We ran DFT (r2SCAN) on Ti$_{3}$SrBa$_{2}$O$_{9}$ (Cmm2, orthorhombic) and found that its formation enthalpy is -3.42 eV atom⁻¹.

When Tb3P2Se (P-3m1) is calculated with DFT (r2SCAN), the formation enthalpy is -2.02 eV atom⁻¹.

We ran DFT (r2SCAN) on VScGe (P4/nmm, tetragonal) and found that its formation enthalpy is -0.69 eV atom⁻¹.

We ran r2SCAN+U on W$_{3}$Bi$_{17}$O$_{34}$ (P1, triclinic) and found that its formation enthalpy is -1.55 eV atom⁻¹.

When CaBe4CN2 (P-3m1) is calculated with DFT (r2SCAN), the formation enthalpy is -0.67 eV atom⁻¹.

When dipalladium silicide (P$\bar{6}$2m, hexagonal) is calculated with MS2, the formation enthalpy is -0.65 eV atom⁻¹. Experimentally, it has a formation enthalpy of -240.2 kJ/mol.

When Au$_{2}$AsPSe$_{8}$ (P1, triclinic) is calculated with r2SCAN+rVV10+SOC, the formation enthalpy is -0.03 eV atom⁻¹.

When Au$_{3}$Ba$_{2}$Sb (Fmmm, orthorhombic) is calculated with DFT (r2SCAN), the formation enthalpy is -0.90 eV atom⁻¹.

We ran PET-OMat-S (machine-learned potential) on WTa (Cmme, orthorhombic) and found that its formation enthalpy is -0.05 eV atom⁻¹.

We ran DFT (r2SCAN) on Sr6Ga5N (R-3c) and found that its formation enthalpy is -0.59 eV atom⁻¹.

When baddeleyite-type niobium(V) oxynitride is calculated with rev-vdW-DF2, the formation enthalpy is -1.93 eV atom⁻¹.

When MoSbO5 (C2/c) is calculated with r2SCAN+rVV10, the formation enthalpy is -1.82 eV atom⁻¹.

We ran DFT (r2SCAN) on Pt$_{3}$Ho$_{5}$ (P6$_{3}$/mcm, hexagonal) and found that its formation enthalpy is -1.13 eV atom⁻¹.

When LaCa$_{2}$S$_{3}$ (P$\bar{3}$m1, trigonal) is calculated with PET-OMat-S (machine-learned potential), the formation enthalpy is -2.13 eV atom⁻¹.

We ran SCAN on ordered TiGe$_{0.5}$Si$_{0.5}$ (Amm2, orthorhombic) and found that its formation enthalpy is -0.45 eV atom⁻¹.

When BaTb2S4 (Pnma) is calculated with r2SCAN+rVV10, the formation enthalpy is -2.51 eV atom⁻¹.

We ran DFT (r2SCAN) on Ru$_{2}$Mg$_{2}$Si (P4/mbm, tetragonal) and found that its formation enthalpy is -0.35 eV atom⁻¹.

When Zn$_{3}$Pt$_{12}$V (P4/mmm, tetragonal) is calculated with DFT (r2SCAN), the formation enthalpy is -0.43 eV atom⁻¹.

When TiCr2 (I4/mmm) is calculated with DFT (r2SCAN), the formation enthalpy is 0.07 eV atom⁻¹.

We ran RPA@r2SCAN on PoBiBr (P3m1, trigonal) and found that its formation enthalpy is -0.54 eV atom⁻¹.

We ran optB86b-vdW on gallium orthotantalate (C2/m, monoclinic) (remark: doubtful: it includes the strain energy of another functional's geometry) and found that its formation enthalpy is -2.62 eV atom⁻¹.

When Mn$_{2}$PbHgTe$_{4}$ (C2/m, monoclinic) is calculated with PET-OMat-S (machine-learned potential), the formation enthalpy is -0.18 eV atom⁻¹.

We ran r2SCAN+rVV10 on TeSe$_{2}$ (C2, monoclinic) and found that its formation enthalpy is -0.01 eV atom⁻¹.

When FeNa$_{4}$H$_{6}$ (P4/mnc, tetragonal) is calculated with DFT (r2SCAN), the formation enthalpy is -0.21 eV atom⁻¹.